CuHg2InS4 in I-42m, tetragonal, temperature: 300 by Boltzmann equation in the hybrid HSE06 => mean lattice thermal conductivity in HSE06 at 300 K 1.91 W/(m K), lattice thermal conductivity in its worst direction at 300 K by the Boltzmann equation in HSE06 1.53 W/(m K), ratio of the best direction's lattice thermal conductivity to the worst's at 300 K by the Boltzmann equation in HSE06 1.37, mean width of the phonons, as a share of their frequency, at 300 K by the Boltzmann equation in HSE06 4.04 %, share of the lattice thermal conductivity that is tunnelling between modes at 300 K by the Boltzmann equation in HSE06 6.89 %
CuK5O4 in Cc, monoclinic, temperature: 300 by Boltzmann equation in the hybrid HSE06 => mean lattice thermal conductivity in HSE06 at 300 K 0.96 W/(m K), lattice thermal conductivity in its worst direction at 300 K by the Boltzmann equation in HSE06 0.78 W/(m K), ratio of the best direction's lattice thermal conductivity to the worst's at 300 K by the Boltzmann equation in HSE06 1.58, mean width of the phonons, as a share of their frequency, at 300 K by the Boltzmann equation in HSE06 6.42 %, share of the lattice thermal conductivity that is tunnelling between modes at 300 K by the Boltzmann equation in HSE06 45.29 %